Calculated properties

SScSe (space group C2/m) by r²SCAN with spin–orbit coupling => r2SCAN+SOC band gap 0.35 eV
SrIn₂SnO₆ (strontium indium tin oxide) (space group R3̄) by r²SCAN with spin–orbit coupling => r2SCAN+SOC band gap 2.93 eV